compound & symmetry & functional & rigidity modulus [GPa] & elastic modulus [GPa] & Poisson coefficient & volumetric mass density [g/cm^3] & bulk modulus of elasticity [GPa] & A$_U$ \\
\hline
Ag$_3$SbTe$_4$ & Pmn2$_1$, No. 31 & r²SCAN+rVV10 & 11.2 & 30.9 & 0.38 & 6.12 & 41.8 & 0.42 \\